DFT results

At the DFT (r2SCAN) level, a (001)-oriented surface of La$_2$Te$_4$O$_{11}$ [C2/c] (top layer a half-occupied layer of O, then Te) shows a bulk CBM minus lowest unoccupied surface-state energy of 0.45 eV and an isotropic surface stress f (tensile positive) of 0.1 N/m.
According to DFT (r2SCAN), a (0001)-oriented surface of Sr$_3$ZnTa$_2$O$_9$ [P$\bar{3}$m1] (top layer a half-occupied layer of Zn, then Sr) has a bulk CBM minus lowest unoccupied surface-state energy of 0.58 eV and an isotropic surface stress f (tensile positive) of -0.8 N/m.